compound, space group, functional, result
C₄H₈I₄Sn, #114, HSE06+D3(BJ), volume of the unit cell 612.1 Å³; number of atoms in the cell 34
LaCuSe₂ (lanthanum copper selenide), #166, HSE06, unit cell volume (hexagonal axes) 404.7 Å³; number of formula units Z 3; volume per atom 33.72 Å³
NaLaAlMoO6, P4/nmm, HSE06, unit-cell volume 225.2 Å³; number of atoms in the cell 20; volume per atom 11.26 Å³
NaC (disodium acetylide), #71, r2SCAN, unit cell volume 140.3 Å³; number of formula units Z 4
Fe₂O(SO₄)₂, #12, r²SCAN+U, conventional cell volume (52 atoms) 621.4 Å³
SnSi₂ (tin silicide), #119, PBE, unit cell volume (Z = 4) 303.7 Å³
YScGaN3, Cm, PBEsol, cell volume V 284.3 Å³; number of atoms in the cell 24
Ti3VC4, Cmmm, r2SCAN, cell volume (16 atoms) 156.6 Å³
CdHg₂SnTe₄ (cadmium mercury tin telluride), #82, r²SCAN+D3(BJ)-ATM, unit cell volume 601.9 Å³; number of formula units Z 2; volume per atom 37.62 Å³
MgCd2HgS4, P3m1, r²SCAN+D3(BJ), conventional cell volume 196.0 Å³; number of formula units Z 1; volume per atom 24.50 Å³
V-Nb compound VNb, #221, PBE, volume of the conventional unit cell (Z = 1) 31.76 Å³
NaNiFeF₆ (sodium nickel iron fluoride), #146, r²SCAN+U, "cell volume V (hexagonal axes, Z = 3) 339.1 Å³; volume per atom 12.56 Å³"